First-principles data

Zr2Al (space group I4/mcm) | MACE-MPA-0 (machine-learned potential) | cell volume V 251.4 Å³ | number of formula units Z 4
Cu₅In (space group Pmm2) | DFT (PBEsol) | cell volume V 158.2 Å³ | number of atoms in the cell 12
C₈H₄As₂ (space group P2₁/c) | optB88-vdW | cell volume V 409.0 Å³ | number of atoms in the cell 28
ReMoVSe₅Te (space group Cm) | r2SCAN+D3(BJ) | cell volume V 380.2 Å³ | number of formula units Z 2 | volume per atom 21.12 Å³
ZnSiO₃ (zinc metasilicate) (space group R3c) | hybrid DFT (HSE06) | cell volume V (hexagonal axes, 30 atoms) 251.3 Å³
CsCo₂O₄ (space group I-4) | r2SCAN+U | cell volume V 269.9 Å³ | number of formula units Z 2 | volume per atom 19.28 Å³
B₃AsSb₂ (space group I-4m2) | PET-OMat-S (machine-learned potential) | cell volume V (12 atoms) 202.6 Å³ | volume per atom 16.88 Å³
K₂AuBr₂Cl₂ (space group Cmmm) | vdW-DF3-opt1 | cell volume V (14 atoms) 414.5 Å³
zinc-blende ZnS (space group F-43m) | DFT (PBE) | cell volume V (Z = 4) 161.3 Å³
ScIn2YN4 (space group P3m1) | PET-MAD-S 1.6 (machine-learned potential) | cell volume V (Z = 1) 126.3 Å³ | volume per atom 15.78 Å³
Cu₂BeSiSe₄ (space group Pmn2₁) | DFT (r2SCAN) | cell volume V 315.2 Å³ | number of formula units Z 2
WRu2Li (space group Fm-3m) | PET-OMAD-S (machine-learned potential) | cell volume V (Z = 4) 212.3 Å³
VFeGe (space group P-62m) | PET-OMat-S (machine-learned potential) | cell volume V (9 atoms) 118.8 Å³
KNaMg2F6 (space group Amm2) | DFT (r2SCAN) | cell volume V 243.4 Å³ | number of formula units Z 2 | volume per atom 12.17 Å³
H₂TeO₄ (metatelluric acid) (space group P2₁/c) | r2SCAN+D4 | cell volume V 135.2 Å³ | number of formula units Z 2
SrCo₂Ge₂ (space group I4/mmm) | optPBE-vdW | cell volume V (Z = 2) 179.4 Å³